[DFT-PBEsol] Ta3VO10 (space group Pm): unit cell volume (Z = 1) = 186.6 Å³, volume per atom = 13.33 Å³
[DFT-r2SCAN] Sr2ZnO2(SeO4) (space group Pnma): unit cell volume (40 atoms) = 684.4 Å³